Computed values

| crystal | space group | case | theory | remark | result |
|---|---|---|---|---|---|
| HgZnSn2Sb4 | Aem2 | - | MACE-MPA-0 (machine-learned potential) | - | transverse speed of sound in a polycrystal 1.399 km/s; elastic Debye temperature 144.7 K |
| Mn2Ni3Ge | P6_3/mmc | - | r2SCAN | - | transverse speed of sound in a polycrystal 3.106 km/s; elastic Debye temperature 444.3 K |
| BeZn2STeSe | C2 | - | PET-MAD-S 1.6 (machine-learned potential) | - | transverse speed of sound in a polycrystal 2.700 km/s; elastic Debye temperature 321.6 K |
| Mn6Zn7 | R-3m | - | r2SCAN | not the ground state | transverse speed of sound in a polycrystal 2.657 km/s; elastic Debye temperature 360.5 K |
| AuCd-type NbPt | - | - | r2SCAN | - | transverse speed of sound in a polycrystal 2.725 km/s; elastic Debye temperature 358.3 K |
| NbZn3Pt4 | I4/mmm | - | PET-OMat-S (machine-learned potential) | - | transverse speed of sound in a polycrystal 1.827 km/s; elastic Debye temperature 247.4 K |
| Rb2CdFCl3 | Immm | - | PBEsol | - | transverse speed of sound in a polycrystal 1.689 km/s; elastic Debye temperature 187.8 K |
| La4Co2Si3Ge | Cm | - | PET-OMat-S (machine-learned potential) | - | transverse speed of sound in a polycrystal 2.252 km/s; elastic Debye temperature 265.8 K |
| YLuSi2 | Amm2 | - | r2SCAN | - | transverse speed of sound in a polycrystal 3.319 km/s; elastic Debye temperature 397.1 K |
| YLu5Al2O2 | I4/mmm | - | MACE-MPA-0 (machine-learned potential) | - | transverse speed of sound in a polycrystal 2.487 km/s; elastic Debye temperature 299.9 K |
| Lu2Sc4TaO12 | P1 | - | PBEsol | - | transverse speed of sound in a polycrystal 3.230 km/s; elastic Debye temperature 474.3 K |
| Zn2Al2N2SO | Pm | - | PBEsol | - | transverse speed of sound in a polycrystal 3.216 km/s; elastic Debye temperature 459.2 K |
| Rb4K4Se3S | Pm | - | MACE-MPA-0 (machine-learned potential) | - | transverse speed of sound in a polycrystal 1.715 km/s; elastic Debye temperature 172.4 K |
| Mg2CdHgS3Se | Pm | - | PBEsol | - | transverse speed of sound in a polycrystal 1.885 km/s; elastic Debye temperature 217.6 K |
| La6Sb2AsTe3 | C2/m | - | PET-MAD-S 1.6 (machine-learned potential) | - | transverse speed of sound in a polycrystal 2.129 km/s; elastic Debye temperature 218.8 K |
| GaAl3P3As | Pmm2 | - | PBEsol | - | transverse speed of sound in a polycrystal 3.800 km/s; elastic Debye temperature 456.4 K |
| Mg5SSe4 | Immm | - | PBEsol | - | transverse speed of sound in a polycrystal 3.412 km/s; elastic Debye temperature 416.6 K |
| AgBiSiSe4 | P1 | - | PET-OMAD-S (machine-learned potential) | - | transverse speed of sound in a polycrystal 1.262 km/s; elastic Debye temperature 141.0 K |
| InGaAs2O8 | Immm | - | LDA | - | transverse speed of sound in a polycrystal 3.883 km/s; elastic Debye temperature 596.3 K; energy of mixing from GaAsO4 and InAsO4 in the Cmmm structure 21.29 meV/atom |
| CoNi3Cu2 | P3m1 | - | PBEsol | - | transverse speed of sound in a polycrystal 3.123 km/s; elastic Debye temperature 472.5 K |
| In4AlGaN6 | Pm | - | SOGGA11 | - | transverse speed of sound in a polycrystal 3.039 km/s; elastic Debye temperature 421.2 K |
| GaAl3PAs3 | Pm | - | PBEsol | - | transverse speed of sound in a polycrystal 3.324 km/s; elastic Debye temperature 391.5 K |
| CuGaSTe | Cc | - | r2SCAN | - | transverse speed of sound in a polycrystal 2.481 km/s; elastic Debye temperature 291.4 K |
| Li3POSe3 | Cm | - | PBEsol | - | transverse speed of sound in a polycrystal 2.007 km/s; elastic Debye temperature 250.1 K |
| Li2YSbTe2Se2 | P2/m | - | PBEsol | - | transverse speed of sound in a polycrystal 2.095 km/s; elastic Debye temperature 236.1 K |
| Zn2SnGeAs4 | I-4 | - | PET-MAD-S 1.6 (machine-learned potential) | - | transverse speed of sound in a polycrystal 2.578 km/s; elastic Debye temperature 295.8 K |
| Sc5Co4Pt | P4/mmm | - | HSE06 | - | transverse speed of sound in a polycrystal 3.256 km/s; elastic Debye temperature 418.1 K |
| InGa5P6 | P3m1 | - | PBEsol | - | transverse speed of sound in a polycrystal 3.317 km/s; elastic Debye temperature 397.9 K |
| Mn6CO2 | P-31m | pressurized to 10 GPa | PBEsol | - | transverse speed of sound in a polycrystal 3.327 km/s; elastic Debye temperature 526.0 K |